formula; space group; theory; remark; result
Ag₁₂In₃Bi intermetallic; Im3̄m, No. 229; PBEsol; -; cell volume (Z = 2) 583.2 Å³
rubidium platinum scandium sulfide (Rb₃Pt₂Sc₃S₁₀); Cm, No. 8; r2SCAN+rVV10; -; unit cell volume (Z = 2) 893.5 Å³
GaBNSb; R3m, No. 160; LDA; -; "cell volume V (hexagonal axes) 176.0 Å³; number of formula units Z 3"
NbVMo₂ intermetallic; F4̄3m, No. 216; PBEsol; -; unit cell volume (16 atoms) 243.1 Å³
scandium vanadium aluminum carbide (Sc₄V₂Al₃C₃); C2/c, No. 15; r2SCAN; -; "unit cell volume (48 atoms) 726.7 Å³; volume per atom 15.14 Å³"
AgLaPd2Al2; P-3m1; SevenNet-l3i5 (machine-learned potential); -; "cell volume V 118.3 Å³; number of formula units Z 1; volume per atom 19.72 Å³"
Mg₂SiO₄; P3̄m1, No. 164; rigid-ion Morse (force field); -; volume of the unit cell (14 atoms) 150.8 Å³
CuPt-ordered Ga₀.₅Al₀.₅As; -; PET-MAD-S 1.6 (machine-learned potential); -; cell volume (hexagonal axes, 12 atoms) 274.4 Å³
KGeSe₃; Cc, No. 9; r2SCAN; -; cell volume (Z = 8) 1234 Å³
Nb4ZnSnC2; P-6m2; r2SCAN; -; "unit-cell volume 121.5 Å³; number of atoms in the cell 8"
NiPd3Au3Al; C2/c; EAM (force field); doubtful: it relaxed to a cell whose proportions differ from the given one's by over 8%; conventional cell volume (Z = 4) 493.7 Å³
P4O9; R-3c; r2SCAN+rVV10; -; "volume of the unit cell (hexagonal axes) 1914 Å³; number of formula units Z 12"
Ag3Bi3TiS8; R-3m; r2SCAN; -; unit-cell volume (hexagonal axes, Z = 3) 1027 Å³
Mg4HgSTe4; R3m; MACE-MPA-0 (machine-learned potential); -; "cell volume (hexagonal axes) 980.0 Å³; number of formula units Z 3"
lithium actinium cadmium oxide (LiAcCd₂O₄); Cmcm, No. 63; r2SCAN; -; "volume of the conventional unit cell 430.4 Å³; number of atoms in the cell 32; volume per atom 13.45 Å³"
silver lithium fluoride (Ag₅LiF₆); P3̄m1, No. 164; PBE; -; "volume of the unit cell 165.9 Å³; number of atoms in the cell 12"